Calculated properties

Within DFT (r2SCAN), AgTi2 in I4/mmm is found to have a Tc (μ* = 0.10) of 0.00 K and a Tc (μ* = 0.16) of 0.00 K. Zr4InSnC2 in P-6m2 was studied in DFT (r2SCAN), where its Tc (μ* = 0.10) equals 0.00 K and its Tc (μ* = 0.16) equals 0.00 K. Within PBEsol + spin-orbit coupling, Ti4WIr3 in I4/mmm is found to have a Tc (μ* = 0.10) of 1.2 K and a Tc (μ* = 0.16) of 0.26 K. LaIr2 in Fd-3m was studied in DFT (r2SCAN), where its Tc (μ* = 0.10) equals 0.00 K and its Tc (μ* = 0.16) equals 0.00 K. Within DFT (r2SCAN), Sr2Ca2Mg in I4/mmm is found to have a Tc (μ* = 0.10) of 0.00 K and a Tc (μ* = 0.16) of 0.00 K.